Calculations on Ca3Ni4B4N3 (I4/mmm) with r²SCAN yield a Ca 3d contribution to N(E_F) in states per eV per Ca atom of 0.22, a Ni 3d contribution to N(E_F) in states per eV per Ni atom of 0.46, a B 2p contribution to N(E_F) in states per eV per B atom of 0.22 and a N 2p contribution to N(E_F) in states per eV per N atom of 0.13.
With r²SCAN, we obtain for hexagonal MgIrZnSi (P63mc) an Ir 5d contribution to N(E_F) in states per eV per Ir atom of 0.22, a Zn 3d contribution to N(E_F) in states per eV per Zn atom of 0.005 and a Si 3p contribution to N(E_F) in states per eV per Si atom of 0.25.
Calculations on tetragonal Hf2Ir (I4/mcm) with r²SCAN yield a Hf 5d contribution to N(E_F) in states per eV per Hf atom of 0.94 and an Ir 5d contribution to N(E_F) in states per eV per Ir atom of 0.37.
Calculations on tetragonal ScZn2Al (P4/mmm) with r²SCAN yield a Sc 3d contribution to N(E_F) in states per eV per Sc atom of 1.29, a Zn 3d contribution to N(E_F) in states per eV per Zn atom of 0.021 and an Al 3p contribution to N(E_F) in states per eV per Al atom of 0.50.
Calculations on tetragonal RaAg6Se4 (I4/mmm) with r²SCAN yield an Ag 4d contribution to N(E_F) in states per eV per Ag atom of 0.005, a Ra 6d contribution to N(E_F) in states per eV per Ra atom of 0.001 and a Se 4p contribution to N(E_F) in states per eV per Se atom of 0.021.
With r²SCAN, we obtain for tetragonal Ca7Pt4Sn13 (P4/m) a Ca 3d contribution to N(E_F) in states per eV per Ca atom of 0.32, a Pt 5d contribution to N(E_F) in states per eV per Pt atom of 0.28, a Sn 5s contribution to N(E_F) in states per eV per Sn atom of 0.062 and a Sn 5p contribution to N(E_F) in states per eV per Sn atom of 0.42.
With r²SCAN, we obtain for orthorhombic La2Fe2Al (Cmmm) a La 5d contribution to N(E_F) in states per eV per La atom of 0.55, a La 4f contribution to N(E_F) in states per eV per La atom of 0.081, a Fe 3d contribution to N(E_F) in states per eV per Fe atom of 0.53 and an Al 3p contribution to N(E_F) in states per eV per Al atom of 0.54.
Calculations on orthorhombic LaCoNb2N4 (Cmcm) with r²SCAN yield a La 5d contribution to N(E_F) in states per eV per La atom of 0.045, a La 4f contribution to N(E_F) in states per eV per La atom of 0.030, a Co 3d contribution to N(E_F) in states per eV per Co atom of 0.51, a Nb 4d contribution to N(E_F) in states per eV per Nb atom of 0.24 and a N 2p contribution to N(E_F) in states per eV per N atom of 0.058.
With r²SCAN, we obtain for monoclinic Ca2YScS4 (P2/m) a Ca 3d contribution to N(E_F) in states per eV per Ca atom of 0.27, an Y 4d contribution to N(E_F) in states per eV per Y atom of 0.76, a Sc 3d contribution to N(E_F) in states per eV per Sc atom of 1.33 and a S 3p contribution to N(E_F) in states per eV per S atom of 0.056.
Calculations on orthorhombic MgNiGe3 (Cmmm) with r²SCAN yield a Ni 3d contribution to N(E_F) in states per eV per Ni atom of 0.33, a Ge 4s contribution to N(E_F) in states per eV per Ge atom of 0.042 and a Ge 4p contribution to N(E_F) in states per eV per Ge atom of 0.24.
Calculations on orthorhombic Co6NiRh (Amm2) with r²SCAN yield a Co 3d contribution to N(E_F) in states per eV per Co atom of 0.77, a Ni 3d contribution to N(E_F) in states per eV per Ni atom of 0.70 and a Rh 4d contribution to N(E_F) in states per eV per Rh atom of 0.62.
Calculations on tetragonal LaPdZnGe2 (I-4m2) with r²SCAN yield a La 5d contribution to N(E_F) in states per eV per La atom of 0.39, a La 4f contribution to N(E_F) in states per eV per La atom of 0.066, a Pd 4d contribution to N(E_F) in states per eV per Pd atom of 0.17, a Zn 3d contribution to N(E_F) in states per eV per Zn atom of 0.009, a Ge 4s contribution to N(E_F) in states per eV per Ge atom of 0.018 and a Ge 4p contribution to N(E_F) in states per eV per Ge atom of 0.21.
Calculations on monoclinic Nb2Ru3Zn2 (C2/m) with r²SCAN yield a Nb 4d contribution to N(E_F) in states per eV per Nb atom of 0.40, a Ru 4d contribution to N(E_F) in states per eV per Ru atom of 0.61 and a Zn 3d contribution to N(E_F) in states per eV per Zn atom of 0.016.
With r²SCAN, we obtain for tetragonal La12MgIn3 (P4/mmm) a La 5d contribution to N(E_F) in states per eV per La atom of 1.22, a La 4f contribution to N(E_F) in states per eV per La atom of 0.12, an In 5s contribution to N(E_F) in states per eV per In atom of 0.012 and an In 5p contribution to N(E_F) in states per eV per In atom of 0.51.
With r²SCAN, we obtain for orthorhombic ScHfB4 (Immm) a Sc 3d contribution to N(E_F) in states per eV per Sc atom of 0.36, a Hf 5d contribution to N(E_F) in states per eV per Hf atom of 0.40 and a B 2p contribution to N(E_F) in states per eV per B atom of 0.071.
With r²SCAN, we obtain for tetragonal Nb2Cu (P4/nmm) a Nb 4d contribution to N(E_F) in states per eV per Nb atom of 0.82 and a Cu 3d contribution to N(E_F) in states per eV per Cu atom of 0.089.
With r²SCAN, we obtain for orthorhombic Zr6MoRh5 (Cmmm) a Zr 4d contribution to N(E_F) in states per eV per Zr atom of 0.62, a Mo 4d contribution to N(E_F) in states per eV per Mo atom of 0.36 and a Rh 4d contribution to N(E_F) in states per eV per Rh atom of 0.55.
Calculations on ZrTiCr4 (P-3m1) with r²SCAN yield a Zr 4d contribution to N(E_F) in states per eV per Zr atom of 0.32, a Ti 3d contribution to N(E_F) in states per eV per Ti atom of 0.44 and a Cr 3d contribution to N(E_F) in states per eV per Cr atom of 0.63.
With r²SCAN, we obtain for orthorhombic Ti2PdN (Cmcm) a Ti 3d contribution to N(E_F) in states per eV per Ti atom of 0.71, a Pd 4d contribution to N(E_F) in states per eV per Pd atom of 0.18 and a N 2p contribution to N(E_F) in states per eV per N atom of 0.040.
With r²SCAN, we obtain for orthorhombic Sc2Mg3Zr2 (Cmmm) a Sc 3d contribution to N(E_F) in states per eV per Sc atom of 0.74 and a Zr 4d contribution to N(E_F) in states per eV per Zr atom of 1.14.
Calculations on cubic cobalt metal (Fm-3m) with r²SCAN yield a Co 3d contribution to N(E_F) in states per eV per Co atom of 0.53.
With r²SCAN, we obtain for orthorhombic Ta3W3Mo2 (Immm) a Ta 5d contribution to N(E_F) in states per eV per Ta atom of 0.31, a W 5d contribution to N(E_F) in states per eV per W atom of 0.41 and a Mo 4d contribution to N(E_F) in states per eV per Mo atom of 0.35.
With r²SCAN, we obtain for monoclinic VW3P8 (Cm) a V 3d contribution to N(E_F) in states per eV per V atom of 0.88, a W 5d contribution to N(E_F) in states per eV per W atom of 0.40 and a P 3p contribution to N(E_F) in states per eV per P atom of 0.079.
With r²SCAN, we obtain for hexagonal Ti3Nb (P63/mmc) a Ti 3d contribution to N(E_F) in states per eV per Ti atom of 1.60 and a Nb 4d contribution to N(E_F) in states per eV per Nb atom of 1.29.
Calculations on CaEu2IrO6 (P21/c) with r²SCAN yield a Ca 3d contribution to N(E_F) in states per eV per Ca atom of 0.059, a Eu 5d contribution to N(E_F) in states per eV per Eu atom of 0.067, a Eu 4f contribution to N(E_F) in states per eV per Eu atom of 2.13, an Ir 5d contribution to N(E_F) in states per eV per Ir atom of 1.36 and an O 2p contribution to N(E_F) in states per eV per O atom of 0.17.
With r²SCAN, we obtain for hexagonal Sc3FeGa3Ge2 (P-62m) a Sc 3d contribution to N(E_F) in states per eV per Sc atom of 0.36, a Fe 3d contribution to N(E_F) in states per eV per Fe atom of 0.61, a Ga 4s contribution to N(E_F) in states per eV per Ga atom of 0.012, a Ga 4p contribution to N(E_F) in states per eV per Ga atom of 0.067, a Ge 4s contribution to N(E_F) in states per eV per Ge atom of 0.003 and a Ge 4p contribution to N(E_F) in states per eV per Ge atom of 0.054.
Calculations on Ca2Pd3Ga4 (Fmmm) with r²SCAN yield a Ca 3d contribution to N(E_F) in states per eV per Ca atom of 0.27, a Pd 4d contribution to N(E_F) in states per eV per Pd atom of 0.20, a Ga 4s contribution to N(E_F) in states per eV per Ga atom of 0.074 and a Ga 4p contribution to N(E_F) in states per eV per Ga atom of 0.46.
Calculations on tetragonal AgAu5Bi (P4/mmm) with r²SCAN yield an Ag 4d contribution to N(E_F) in states per eV per Ag atom of 0.045, an Au 5d contribution to N(E_F) in states per eV per Au atom of 0.11, a Bi 6s contribution to N(E_F) in states per eV per Bi atom of 0.033 and a Bi 6p contribution to N(E_F) in states per eV per Bi atom of 0.75.
Calculations on YIrAl5 (P4/mmm) with r²SCAN yield an Y 4d contribution to N(E_F) in states per eV per Y atom of 0.38, an Ir 5d contribution to N(E_F) in states per eV per Ir atom of 0.23 and an Al 3p contribution to N(E_F) in states per eV per Al atom of 0.16.
Calculations on orthorhombic Zr4PdCu3 (Pmm2) with r²SCAN yield a Zr 4d contribution to N(E_F) in states per eV per Zr atom of 1.06, a Pd 4d contribution to N(E_F) in states per eV per Pd atom of 0.17 and a Cu 3d contribution to N(E_F) in states per eV per Cu atom of 0.12.
Calculations on cubic Ba2Au (Fm-3m) with r²SCAN yield a Ba 5d contribution to N(E_F) in states per eV per Ba atom of 1.34 and an Au 5d contribution to N(E_F) in states per eV per Au atom of 0.045.
With r2SCAN+rVV10, we obtain for La4IrPTe2 (P2/m) a La 5d contribution to N(E_F) in states per eV per La atom of 1.07, a La 4f contribution to N(E_F) in states per eV per La atom of 0.092, an Ir 5d contribution to N(E_F) in states per eV per Ir atom of 0.19, a P 3p contribution to N(E_F) in states per eV per P atom of 0.12, a Te 5s contribution to N(E_F) in states per eV per Te atom of 0.010 and a Te 5p contribution to N(E_F) in states per eV per Te atom of 0.089.